According to Boltzmann equation in r²SCAN, lanthanum oxytelluride [I4/mmm, #139] (temperature: 300) has an avg. lattice thermal conductivity (LTC) at 300 K with the r2SCAN meta-GGA of 7.7 W/(m K), a κ$_{lat}$ along the lowest-conductivity axis (T = 300 K, BTE, r²SCAN) of 3.89 W/(m K), a lattice thermal conductivity anisotropy ratio κ$_{max}$/κ$_{min}$ at 300 K (BTE, r2SCAN) of 2.47, a mean ratio of phonon line width to phonon frequency at 300 K (DFT-BTE, r2SCAN) of 1.63 % and a coherence fraction κ$_{C}$/(κ$_{P}$ + κ$_{C}$) at 300 K from r2SCAN BTE calculations of 1.47 %.

At the Boltzmann equation in r²SCAN level, BaZn$_{2}$O$_{3}$ [Pna2$_{1}$, #33] (temperature: 300) shows an avg. lattice thermal conductivity (LTC) at 300 K with the r2SCAN meta-GGA of 2.12 W/(m K), a κ$_{lat}$ along the lowest-conductivity axis (T = 300 K, BTE, r²SCAN) of 1.89 W/(m K), a lattice thermal conductivity anisotropy ratio κ$_{max}$/κ$_{min}$ at 300 K (BTE, r2SCAN) of 1.35, a mean ratio of phonon line width to phonon frequency at 300 K (DFT-BTE, r2SCAN) of 2.93 % and a coherence fraction κ$_{C}$/(κ$_{P}$ + κ$_{C}$) at 300 K from r2SCAN BTE calculations of 15.13 %.